Task: estimate the DFT-r2SCAN result for tetragonal SnGa<sub>2</sub>Mg<sub>2</sub> (space group P4/mbm).
Answer: main component V<sub>zz</sub> of the EFG tensor at Mg 1.22 ×10²¹ V/m², η of the EFG at Mg 0.08, size of the Mg NMR quadrupolar coupling C<sub>Q</sub> 5.88 MHz, highest nuclear quadrupole resonance frequency of magnesium 1.76 MHz, main component V<sub>zz</sub> of the EFG tensor at Ga -3.53 ×10²¹ V/m² and η of the EFG at Ga 0.15

Q: What does DFT (LDA) give for tetragonal CuRu<sub>2</sub>Hf (space group P4/mmm)?
A: The atomic volume is 14.0 A^3/atom.

Task: estimate the r²SCAN+rVV10 result for 1L-WSe<sub>2</sub> in contact with VSe<sub>2</sub>.
Answer: ideal work of separation (unrelaxed) 0.354 J m⁻², interlayer spacing at the contact 3.25 Å, WF of the contact 5.22 eV and vacuum-level shift ΔE<sub>vac</sub> upon sheet adsorption -0.241 eV

Q: What does DFT-r2SCAN give for orthorhombic Ga<sub>4</sub>PdMg (space group Cmcm)?
A: The worst-axis resistivity scaling figure of merit ρ<sub>0</sub> × λ is 18.4 ×10⁻¹⁶ Ω m².